* N4 Sc3 Ti1 (P2/c, #13), in the Sc3CrN4 lattice: PBEsol+DMFT γ 3.784 mJ/(mol K²)
* Cr4 V3 W1 (Im-3m, #229): PBEsol+DMFT γ 14.120 mJ/(mol K²)
* Fe1 Si2 (Fm-3m, #225): PBEsol+DMFT γ 9.906 mJ/(mol K²)
* Mo1 Pd1 Pt1 (Cmmm, #65): PBEsol+DMFT γ 6.714 mJ/(mol K²)
* Co1 Ge1 Sm1 (Pnma, #62), (100) slab, 10.9 Å thick layer: PBEsol+DMFT γ 4.170 mJ/(mol K²)
* PtNi3Ge2 (P4mm): PBEsol+DMFT γ 3.402 mJ/(mol K²)
* Ni2Ga2Ge (P-3m1): PBEsol+DMFT γ 3.110 mJ/(mol K²)
* CrIrTe (Cmcm): PBEsol+DMFT γ 3.426 mJ/(mol K²)
* LaNiGe3 (I4mm), (100) surface, 6.6 Å film: PBEsol+DMFT γ 7.130 mJ/(mol K²)
* Cu1 V7 (I4/mmm, #139): PBEsol+DMFT γ 32.552 mJ/(mol K²)
* NiAg2CuIn2 (P3m1): PBEsol+DMFT γ 5.670 mJ/(mol K²)
* Co7 Cr1 (P-6m2, #187): PBEsol+DMFT γ 69.512 mJ/(mol K²)
* Mo1 Ru1 V2 (Fm-3m, #225): PBEsol+DMFT γ 5.196 mJ/(mol K²)
* Ge1 Te1 Ti1 (P4/nmm, #129): PBEsol+DMFT γ 1.614 mJ/(mol K²)
* Cr1 Mn5 Ti6 (Cmmm, #65): PBEsol+DMFT γ 86.51 mJ/(mol K²)
* Ge3 Ru1 Sr1 (P63/mmc, #194): PBEsol+DMFT γ 2.235 mJ/(mol K²)
* Ir2Co5 (R-3m), +0.75% biaxial strain in the (0001) plane: PBEsol+DMFT γ 82.32 mJ/(mol K²)
* Co4 Ni1 Pt1 (Pmm2, #25): PBEsol+DMFT γ 91.68 mJ/(mol K²)
* Ru5Ir (P4/mmm): PBEsol+DMFT γ 17.706 mJ/(mol K²)
* Co1 Ir9 Ru2 (P4/mmm, #123), under 3 GPa: PBEsol+DMFT γ 28.49 mJ/(mol K²)
* B1 P1 Ru2 Y1 (Cmcm, #63): PBEsol+DMFT γ 5.700 mJ/(mol K²)
* Co1 Fe1 Ga1 V1 (F-43m, #216), ε_[001] = -0.8%, uniaxial: PBEsol+DMFT γ 25.984 mJ/(mol K²)
* epsilon-Ni3N, under biaxial strain of +1.2% in the (10-10) plane: PBEsol+DMFT γ 8.348 mJ/(mol K²)
* Mg1 Ni1 Pt2 (I4/mmm, #139), (100) slab, 3.9 Å thick layer: PBEsol+DMFT γ 13.912 mJ/(mol K²)